- F-43m ZnSe(100) on P4/nmm BiOBr(001): r²SCAN+rVV10 with HSE06 band edges valence band offset ΔEv (positive if lower in BiOBr) 2.52 eV, conduction band offset ΔEc (positive if lower in BiOBr) 2.06 eV
- WS2(0001) on an AlGaAs2(112) [zincblende (110)] substrate: r²SCAN+rVV10 with HSE06 band edges valence band offset ΔEv (positive if lower in AlGaAs2) -0.06 eV, conduction band offset ΔEc (positive if lower in AlGaAs2) -0.30 eV
- NiO(100) on a PrOBr(001) substrate: r²SCAN+rVV10 with HSE06 band edges (remark: 4f levels left out) valence band offset ΔEv (positive if lower in PrOBr) 2.08 eV, conduction band offset ΔEc (positive if lower in PrOBr) 1.33 eV
- RuSi(110) on a ScVO4(101) substrate: r²SCAN+rVV10 with HSE06 band edges valence band offset ΔEv (positive if lower in ScVO4) 3.71 eV, conduction band offset ΔEc (positive if lower in ScVO4) 0.27 eV
- F-43m CdS(100) on Cmcm SnSe(010): r²SCAN+rVV10 with HSE06 band edges valence band offset ΔEv (positive if lower in SnSe) -1.34 eV, conduction band offset ΔEc (positive if lower in SnSe) 0.28 eV
- InGaAs2(100) [zincblende (110)] on a cubic CdSe(110) substrate: HSE06 hybrid DFT (remark: not checked against measurements) valence band offset ΔEv (positive if lower in CdSe) 0.91 eV, conduction band offset ΔEc (positive if lower in CdSe) 0.11 eV
- Cc Cu2SnS3(010) on Fm-3m LiI(110): r²SCAN+rVV10 with HSE06 band edges valence band offset ΔEv (positive if lower in LiI) 0.657 eV, conduction band offset ΔEc (positive if lower in LiI) -3.70 eV
- KLaTe2(0001) on a Te2O5(100) substrate, lattice match 2: r²SCAN+rVV10 with HSE06 band edges valence band offset ΔEv (positive if lower in Te2O5) 3.07 eV, conduction band offset ΔEc (positive if lower in Te2O5) 1.69 eV
- InAs(110) on a cubic ZnS(110) substrate: r²SCAN+rVV10 with HSE06 band edges valence band offset ΔEv (positive if lower in ZnS) 1.41 eV, conduction band offset ΔEc (positive if lower in ZnS) -1.70 eV
- InGaO3(0001) on a Mg2GeO4(111) substrate: r²SCAN+rVV10 with HSE06 band edges valence band offset ΔEv (positive if lower in Mg2GeO4) -0.45 eV, conduction band offset ΔEc (positive if lower in Mg2GeO4) -2.40 eV
- AgCl(110) on a cubic La2O3(110) substrate: r²SCAN+rVV10 with HSE06 band edges valence band offset ΔEv (positive if lower in La2O3) 0.60 eV, conduction band offset ΔEc (positive if lower in La2O3) -1.95 eV
- InNbO4(110) on a SiC(110) [F-43m] substrate: r²SCAN+rVV10 with HSE06 band edges valence band offset ΔEv (positive if lower in SiC) -2.28 eV, conduction band offset ΔEc (positive if lower in SiC) 0.362 eV